formula & symmetry & functional & result \\
\hline
tetragonal Mg2ZrPt3 & P4/mmm & r2SCAN & nearest neighbours (Mg–Pt) 2.72 Å; nearest neighbours (Zr–Pt) 2.88 Å \\
monoclinic Zr2CoRh & P21/m & r2SCAN & nearest neighbours (Zr–Co) 2.60 Å; nearest neighbours (Zr–Rh) 2.63 Å \\
RbIF6 & R-3 & HLE16 & calculated band gap 4.39 eV \\
monoclinic Na2BeB2O5 & C2/c & r2SCAN & elastic constant (C11) 148 GPa; elastic constant (C12) 74.2 GPa; elastic constant (C13) 41.7 GPa; elastic constant (C22) 204 GPa; elastic constant (C23) 34.3 GPa; elastic constant (C33) 73.7 GPa \\